With r2SCAN with HSE06 band edges, we obtain for a TiSi/Si(001) Schottky junction, with S segregation (remark: this method failed its lab check) a Schottky barrier to the conduction band of 0.47 eV and a Schottky barrier to the valence band of 0.65 eV.
With DFT-r2SCAN, we obtain for barium nitridoborate [P212121] a K0 of 59 GPa.
Calculations on a neutral vacant oxygen site (Va_O) in LaO6OsRa2 [Fm-3m] (30-atom cell) with DFT-r2SCAN (remark: not the ground state) yield a largest host-atom relaxation distance of 0.101 Å.
Calculations on Y2Al3Si4 [Cmce] with DFT-r2SCAN yield a K0 of 89 GPa.
With r2SCAN + SOC, we obtain for n-type conduction in AuITe2 [Pmma] (remark: The undoped crystal's own electrons and holes change the coefficient by 10 μV/K or more up to 10²⁰ per cm³ at 300 K, up to 10²¹ at 600 K and up to 10²¹ at 900 K, and the second set's often at heavier doping and lower temperature too. Those values, of which some even have their sign reversed, hang on the overlap, and on giving electrons and holes the same relaxation time. r2SCAN can close a real gap. HSE06 gives these bands no gap) a S at carrier concentration 1e+18 cm⁻³ and T = 900 K of 10 μV K⁻¹, a S at carrier concentration 1e+19 cm⁻³ and T = 900 K of 9 μV K⁻¹ and a S at carrier concentration 1e+21 cm⁻³ and T = 900 K of -61 μV K⁻¹.
With r2SCAN with HSE06 band edges, we obtain for Ca vacancy in Ca5SeS4 [C2/m] (site 2a at 0 0 0, in the growth that favours it most) a defect formation enthalpy with the Fermi energy at midgap of 1.07 eV.
Calculations on Al3Pt2 [I4/mmm] (on the lattice of Ru2Al3) with BEEF-vdW yield a mean density of states in a window of roughly ±0.2 eV centred on EF of 0.230 states/eV per atom, a Drude plasma energy ħω_p averaged over directions of 6.131 eV, an unscreened plasma energy in the basal plane of 6.497 eV, a bare c-axis plasma frequency ωp,c of 5.325 eV, a bulk resistivity × MFP, directional mean of 12.87 10⁻¹⁶ Ω m² and a product of resistivity and electron mean free path in the ab plane of 11.93 10⁻¹⁶ Ω m².
Calculations on HgMnO8Se2 [C2/m] with r2SCAN+U yield a maximum spin moment within an atomic sphere of 4.19 μ_B.
With r2SCAN+rVV10 with HSE06 band edges, we obtain for cubic InP(100)/cubic GaAs(100), fit 2 a hole barrier from the film into the substrate of -0.44 eV.
Calculations on In3PdY4 [P4/mmm] with DFT-r2SCAN yield an EFG tensor eigenvalue Vzz for Pd of 2.01 ×10²¹ V/m², a (Vxx − Vyy)/Vzz at the Pd site of 0.00, a magnitude of CQ(Pd) of 32.0 MHz and a Pd NQR frequency ν_NQR (highest line) of 9.61 MHz.
Calculations on Br5FrK4 [Immm] with DFT-r2SCAN yield a lattice constant a of 4.757 Å, a cell parameter along the b axis of 6.896 Å, a cell length c of 24.14 Å, a density ρ of 3.267 g cm⁻³, a mean nearest-neighbour (NN) spacing of 3.313 Å and a minimum first-shell distance around Fr of 3.448 Å.
Calculations on BaBiF7Zn [P21/c] with DFT-r2SCAN yield an energy above hull (E_hull) of 31 meV atom⁻¹, an E_coh per atom of 4.27 eV atom⁻¹, a density ρ of 6.12 g cm⁻³ and an energy of formation including the spin-orbit interaction of -3.016 eV atom⁻¹.